DFT results

ordered Al₀.₂₅Ga₀.₇₅N (Cm) was studied in PET-OMat-S (machine-learned potential), where its unit-cell volume (16 atoms) equals 183.5 Å³.
Sc₅Hf₅Ge₆ (Amm2) was studied in r2SCAN meta-GGA, where its unit-cell volume equals 614.1 Å³ and its number of formula units Z equals 2.
Y3GaO6 (R3) was studied in r2SCAN meta-GGA, where its unit-cell volume (hexagonal axes, 30 atoms) equals 392.5 Å³.
Cs4Ag2PAs (Amm2) was studied in r2SCAN meta-GGA, where its unit-cell volume equals 577.9 Å³ and its number of formula units Z equals 2.
Within DFT (PBE), Ca₂BiNbO₆ (P4/mmm) is found to have a unit-cell volume of 151.7 Å³, a number of formula units Z of 1 and a volume per atom of 15.17 Å³.
FePt₂Al₄ (R-3m) was studied in r2SCAN meta-GGA, where its unit-cell volume (hexagonal axes, Z = 3) equals 313.9 Å³.
Within r2SCAN meta-GGA, ordered ZnSe₀.₅S₀.₅ (P-4m2) is found to have a unit-cell volume (4 atoms) of 84.40 Å³.
NaNO2 (Imm2) was studied in MACE-MPA-0 (machine-learned potential), where its unit-cell volume (8 atoms) equals 112.3 Å³.
Within DFT (PBEsol), PbF₂ (lead difluoride) (P2₁2₁2₁) is found to have a unit-cell volume (Z = 4) of 212.5 Å³ and a volume per atom of 17.71 Å³.
BaAg₄As₂ (R-3m) was studied in r2SCAN meta-GGA, where its unit-cell volume (hexagonal axes) equals 465.7 Å³ and its number of atoms in the cell equals 21.
Within r2SCAN meta-GGA, CsCu₃Se₂ (R-3m) is found to have a unit-cell volume (hexagonal axes) of 545.4 Å³, a number of formula units Z of 3 and a volume per atom of 30.30 Å³.
In₄GaAs₄Sb (Cm) was studied in r2SCAN+D3(BJ)-ATM, where its unit-cell volume equals 562.8 Å³ and its number of formula units Z equals 2.